Computed values

formula & functional & remark & p-type Schottky barrier [eV] \\
\hline
a-SiO$_{2}$ with an AlRh metal gate & r2SCAN with HSE06 band edges & a learned potential made the glass; doubtful & 5.04 \\